Calculated properties

When monoclinic CoTi$_3$Se$_6$S$_2$ [C2/m] is calculated with r2SCAN+rVV10, the total magnetic moment per formula unit is 0.00 μB.
We ran r²SCAN on orthorhombic MgAg$_3$Ga$_2$ [Pmmn] and found that its total magnetic moment per formula unit is 0.00 μB.